Simulation summary

With PET-MAD-S 1.6 (machine-learned potential), we obtain for CaCu₄Zn (space group Cmmm) a unit cell volume of 181.4 Å³ and a number of formula units Z of 2. Calculations on Na3Np2VN6 (space group C2/m) with DFT-r2SCAN yield a unit cell volume (24 atoms) of 315.6 Å³. Calculations on HfN₂TiZr₂ (space group Amm2) with MACE-MPA-0 (machine-learned potential) yield a unit cell volume of 181.6 Å³, a number of formula units Z of 2 and a volume per atom of 15.13 Å³. Calculations on Hg₄Mg₂SSe₅ (space group Cm) with DFT-PBEsol yield a unit cell volume (Z = 2) of 654.0 Å³.